Computed values

Within DFT (r2SCAN), cubic WCrTc$_2$ (space group Fm$\bar{3}$m, No. 225) is found to have a total spin moment of 0.00 μB per formula unit. Within r2SCAN+rVV10, tetragonal NaHf$_3$Pd$_4$Pt (space group P4/nmm, No. 129) is found to have a net magnetic moment of 0.00 μB per formula unit. tetragonal ScAu$_3$ (space group I4/mmm, No. 139) was studied in DFT (r2SCAN), where its net magnetic moment equals 0.00 μB/formula unit. tetragonal CdInAlSnN$_4$ (space group I$\bar{4}$, No. 82) was studied in DFT (r2SCAN), where its net moment equals 0.00 μB/formula unit.